DFT results

At the r2SCAN meta-GGA level, RbSnH3 [Pnma] shows a nearest neighbours (Sn–H) of 1.80 Å and a nearest neighbours (Rb–H) of 3.00 Å.
At the r2SCAN meta-GGA level, ReCoB [Pnma] shows a nearest neighbours (Co–B) of 2.05 Å and a nearest neighbours (Re–B) of 2.34 Å.
At the r²SCAN+U level, RbVF4 [Cmmm] shows a nearest neighbours (V–F) of 1.89 Å and a nearest neighbours (Rb–F) of 3.05 Å.
According to r2SCAN meta-GGA, Y6Au5Ga [Immm] has a nearest neighbours (Y–Au) of 3.05 Å and a nearest neighbours (Y–Ga) of 3.12 Å.
At the r²SCAN+rVV10 level, Ag2Ga2Te3Se [C2] shows a nearest neighbours (Ga–Se) of 2.44 Å, a nearest neighbours (Ga–Te) of 2.62 Å and a nearest neighbours (Ag–Se) of 2.65 Å.
At the r2SCAN meta-GGA level, Hf3Pd2CuZn3 [P-62m] shows a nearest neighbours (Cu–Zn) of 2.49 Å, a nearest neighbours (Pd–Zn) of 2.69 Å and a nearest neighbours (Hf–Pd) of 2.75 Å.
At the r2SCAN meta-GGA level, Sc5Zn3 [P4/mmm] shows a nearest neighbours (Sc–Zn) of 2.88 Å.
According to r2SCAN meta-GGA, ScHfCu10 [Pmmm] has a nearest neighbours (Cu–Cu) of 2.38 Å, a nearest neighbours (Hf–Cu) of 2.77 Å and a nearest neighbours (Sc–Cu) of 2.78 Å.